Simulation summary

## Cu2MgSiTe3S [Cm], (11-1) surface, ending in half a plane of Mg over S, from the bulk band edges
r2SCAN+rVV10 results
surface EA: 4.31 eV